DFT results

- PdPt4Au4 in I4/mmm: r²SCAN energy above hull 68 meV/atom, cohesive energy 4.48 eV/atom, states at Fermi level 0.81 per eV per atom, unenhanced Sommerfeld coefficient 17.19 mJ/(mol K²), density 19.1 g/cm³, formation energy with spin-orbit coupling 0.011 eV/atom
- Zr6RuSi2 in P-62m: r²SCAN energy above hull 114 meV/atom, cohesive energy 6.13 eV/atom, states at Fermi level 1.13 per eV per atom, unenhanced Sommerfeld coefficient 24.03 mJ/(mol K²), density 6.60 g/cm³
- La4BiPS2 in P2/m: r²SCAN+rVV10 energy above hull 76 meV/atom, cohesive energy 5.62 eV/atom, states at Fermi level 0.41 per eV per atom, unenhanced Sommerfeld coefficient 7.84 mJ/(mol K²), density 6.25 g/cm³, formation energy with spin-orbit coupling -1.971 eV/atom
- TaNb6Mo2 in C2/m: r²SCAN energy above hull 5 meV/atom, cohesive energy 6.50 eV/atom, states at Fermi level 1.03 per eV per atom, unenhanced Sommerfeld coefficient 21.78 mJ/(mol K²), density 9.86 g/cm³, formation energy with spin-orbit coupling -0.075 eV/atom
- TlCu2InS4 in I-4: r²SCAN energy above hull 19 meV/atom, cohesive energy 3.49 eV/atom, states at Fermi level 0.008 per eV per atom, unenhanced Sommerfeld coefficient 0.144 mJ/(mol K²), density 5.49 g/cm³, formation energy with spin-orbit coupling -0.474 eV/atom
- Sc4B3Bi in P-6m2: PET-OMat, harmonic, on a structure that the potential relaxed and DFT didn't ratio of the lowest phonon gap's upper edge to its lower (1 if there is no gap) by a learned potential 1.07, zero-point energy by a learned potential 58.5 meV per atom, vibrational entropy at 298 K by a learned potential 186.4 J/(mol K)
- PtIn2 with 1/7 substitution of Pt atoms by Au and 6/14 substitution of In atoms by Pb: r²SCAN volume change on forming from the elements -1.12 %, heat of formation -0.406 eV/atom, energy above competing phases 0.019 eV/atom
- Sc6In2N in Fm-3m: r²SCAN energy above hull 44 meV/atom, cohesive energy 4.58 eV/atom, states at Fermi level 0.82 per eV per atom, unenhanced Sommerfeld coefficient 17.37 mJ/(mol K²), density 4.67 g/cm³
- LaFePdSb2 in P4/nmm: PBEsol+DMFT electronic heat capacity coefficient γ 15.665 mJ/(mol K²)
- CoB in Pnma, double counting: fixed, bands: pbesol, kelvin: 600: PBEsol+DMFT at 600 K with a fixed double counting, paramagnetic paramagnet's gap by DMFT 0.0 eV, mass enhancement by DMFT 1.32, electronic heat capacity coefficient γ by DMFT, per formula unit 0.6 mJ/(mol K²), paramagnet's largest lasting local moment along one axis by DMFT 0.03 μB, largest instantaneous local moment along one axis by DMFT 1.41 μB; vs experiment: CoB (Pnma): band gap = 0 eV (a metal, no gap), Sommerfeld coefficient = 0.66 mJ/(mol K²)
- TaNb2W3 in P4/mmm: PBEsol+DMFT electronic heat capacity coefficient γ 9.420 mJ/(mol K²)
- melt-quenched amorphous Se0.55Te0.28Ga0.17: r²SCAN+rVV10 (remark: a learned potential made the glass) vibrational entropy at 300 K 5.27 k_B per atom, zero-point energy 23.6 meV/atom